With r²SCAN, we obtain for Mg2CoH5 (Cmcm) a unit cell volume of 255.4 Å³, a number of atoms in the cell of 32 and a volume per atom of 7.980 Å³.
With PBE, we obtain for La2LuO6Y (Pm, #6) a unit cell volume of 150.3 Å³, a number of formula units Z of 1 and a volume per atom of 15.04 Å³.
With MACE-MPA-0 (machine-learned potential), we obtain for As4BaFe2O14 (C2/c, #15) (remark: not the ground state) a unit cell volume (84 atoms) of 1235 Å³ and a volume per atom of 14.71 Å³.
With r²SCAN, we obtain for Ni4AuIn (C2/m) a unit cell volume of 157.1 Å³ and a number of formula units Z of 2.
Calculations on YCd4BiO4 (P4/mmm) with PET-OMat-S (machine-learned potential) yield a unit cell volume of 191.4 Å³, a number of formula units Z of 1 and a volume per atom of 19.14 Å³.
With PBEsol, we obtain for C5W6 (C2/m, #12) a unit cell volume of 237.3 Å³, a number of formula units Z of 2 and a volume per atom of 10.79 Å³.
With r²SCAN, we obtain for AlCdSbSe (R3m, #160) a unit cell volume (hexagonal axes, 12 atoms) of 348.0 Å³.
Calculations on O8Si3Sn (Immm, #71) with rigid-ion Morse (force field) yield a unit cell volume (48 atoms) of 443.6 Å³.